- Y4Ru2Cu in R-3m, rhombohedral: r2SCAN energy above the hull (EAH) 38 meV/atom, cohesive energy (E_coh) 4.99 eV per atom, total density of states (TDOS) at E_F 0.47 per eV per atom, band value of the electronic specific heat coefficient 7.77 mJ/(mol K²), density 6.59 g/cc
- titanium mononitride (TiN) in P-6m2, hexagonal, with the lattice vectors of MoN: PBEsol+DMFT linear specific heat coefficient γ 8.962 mJ/(mol K²) [experiment: unstrained TiN (B1, Fm-3m): Sommerfeld coefficient = 3.3 mJ/(mol K²) (low-temperature specific heat)]
- clinopyroxene MgGeO3 in C2/c: a learned potential, harmonic, on a structure that the potential relaxed and DFT didn't first phononic band gap edge ratio from a machine-learned interatomic potential (upper/lower, 1 when there is no gap) 1.02, zero-point vibrational energy (ZPVE) from a machine-learning interatomic potential 80.2 meV/atom, vibrational entropy at 298 K from a machine-learning potential 75.5 J/(mol K) [experiment: MgGeO3 (phase not stated): standard entropy = 70.5 J/(mol K) (298 K)]
- LaMg2Pt in Cmcm: r2SCAN energy above the hull (EAH) 0.0 meV/atom, cohesive energy (E_coh) 4.01 eV per atom, total density of states (TDOS) at E_F 0.52 per eV per atom, band value of the electronic specific heat coefficient 4.88 mJ/(mol K²), density 6.77 g/cc, DFT+SOC formation energy -0.738 eV per atom
- Sc3Pd2Al3Si in P-62m, hexagonal: PBEsol+DMFT linear specific heat coefficient γ 7.218 mJ/(mol K²)
- BaCu2Te2 in Pnma, orthorhombic: r²SCAN, harmonic upper-to-lower edge frequency ratio of the lowest phonon band gap (r2SCAN, 1 if no gap) 1, DFT-r2SCAN zero point energy 18.3 meV/atom, S_vib(298 K, r2SCAN) 230.5 J/(mol K)
- Sc2Ni3Ge4 in Cmce, orthorhombic: r2SCAN energy above the hull (EAH) 40 meV/atom, cohesive energy (E_coh) 4.77 eV per atom, total density of states (TDOS) at E_F 0.52 per eV per atom, band value of the electronic specific heat coefficient 10.98 mJ/(mol K²), density 7.00 g/cc
- Ba3ZnIn2 in Cmmm, orthorhombic: r2SCAN energy above the hull (EAH) 59 meV/atom, cohesive energy (E_coh) 2.46 eV per atom, total density of states (TDOS) at E_F 0.78 per eV per atom, band value of the electronic specific heat coefficient 11.04 mJ/(mol K²), density 5.28 g/cc
- Co2N in Pnnm: r2SCAN energy above the hull (EAH) 197 meV/atom, cohesive energy (E_coh) 4.56 eV per atom, total density of states (TDOS) at E_F 0.30 per eV per atom, band value of the electronic specific heat coefficient 2.10 mJ/(mol K²), density 7.97 g/cc [experiment: density = 7.66 g/cm³ (X-ray density)]
- SrPbCu2O2Se2 in P3m1, trigonal: PBEsol+DMFT linear specific heat coefficient γ 12.056 mJ/(mol K²)
- Hf2NiAl3 in R-3m, rhombohedral: r²SCAN+DMFT at 600 K with a fixed double counting smaller of the magnetic-ion shares of the valence and conduction band edge states in DMFT, taken as 0 when no gap exists or a wide band sets it 0.00 %, electronic heat capacity coefficient by DMFT 9.24 mJ/(mol K²)
- NaCa5O6 in C2/m: r2SCAN energy above the hull (EAH) 70 meV/atom, cohesive energy (E_coh) 5.19 eV per atom, total density of states (TDOS) at E_F 0.63 per eV per atom, band value of the electronic specific heat coefficient 17.8 mJ/(mol K²), density 3.21 g/cc
- Nb2Mo4Ge3C3 in C2/c: r2SCAN energy above the hull (EAH) 64 meV/atom, cohesive energy (E_coh) 6.08 eV per atom, total density of states (TDOS) at E_F 0.59 per eV per atom, band value of the electronic specific heat coefficient 16.6 mJ/(mol K²), density 8.39 g/cc
- barium cuprate (BaCuO2) in P4_2/mmc, tetragonal: r²SCAN+U, harmonic, at constant volume harmonic isochoric heat capacity at 298 K from r2SCAN with a Hubbard U correction 86.8 J/(mol K)
- La2Rh4Zn3 in Cmce, orthorhombic: r2SCAN energy above the hull (EAH) 42 meV/atom, cohesive energy (E_coh) 4.42 eV per atom, total density of states (TDOS) at E_F 0.39 per eV per atom, band value of the electronic specific heat coefficient 8.28 mJ/(mol K²), density 9.13 g/cc
- chromium monosilicide (CrSi) in P4/nmm, tetragonal: PBEsol+DMFT linear specific heat coefficient γ 2.034 mJ/(mol K²)
- Y2InAlC in P4/mmm, tetragonal: r2SCAN energy above the hull (EAH) 60 meV/atom, cohesive energy (E_coh) 4.90 eV per atom, total density of states (TDOS) at E_F 0.22 per eV per atom, band value of the electronic specific heat coefficient 2.55 mJ/(mol K²), density 5.42 g/cc
- cadmium diarsenide (CdAs2) in I4_122, tetragonal: PET-OMAD-S (machine-learned potential) average linear thermal expansion coefficient at 300 K 7.031 ppm/°C, Grüneisen coefficient at a temperature of 300 K 0.524, heat capacity at 300 K under constant pressure 71.79 J/(mol K), entropy at 298.15 K 121.56 J/(mol K)
- BaLaAuSi3 in Fmmm, orthorhombic: r2SCAN energy above the hull (EAH) 32 meV/atom, cohesive energy (E_coh) 4.65 eV per atom, total density of states (TDOS) at E_F 0.53 per eV per atom, band value of the electronic specific heat coefficient 7.50 mJ/(mol K²), density 6.39 g/cc, DFT+SOC formation energy -0.762 eV per atom
- SrAu2Al2 in P4/nmm: r2SCAN energy above the hull (EAH) 8 meV/atom, cohesive energy (E_coh) 3.86 eV per atom, total density of states (TDOS) at E_F 0.45 per eV per atom, band value of the electronic specific heat coefficient 5.25 mJ/(mol K²), density 8.38 g/cc, DFT+SOC formation energy -0.720 eV per atom
- MoNi2Al in P4/mmm, tetragonal, sheared by +4.5% between the [110] and [001] axes: PBEsol+DMFT linear specific heat coefficient γ 9.572 mJ/(mol K²)
- Mg2IrPd in P4/mmm, tetragonal: r2SCAN energy above the hull (EAH) 18 meV/atom, cohesive energy (E_coh) 4.21 eV per atom, total density of states (TDOS) at E_F 0.29 per eV per atom, band value of the electronic specific heat coefficient 2.72 mJ/(mol K²), density 9.56 g/cc, DFT+SOC formation energy -0.530 eV per atom
- SrAgIn3 in Cmcm, orthorhombic: r2SCAN energy above the hull (EAH) 0.0 meV/atom, cohesive energy (E_coh) 2.79 eV per atom, total density of states (TDOS) at E_F 0.36 per eV per atom, band value of the electronic specific heat coefficient 4.25 mJ/(mol K²), density 6.71 g/cc
- Zr2Sc2Co3Ga in P4mm, 2 + 2 superlattice: PBEsol+DMFT linear specific heat coefficient γ 29.136 mJ/(mol K²)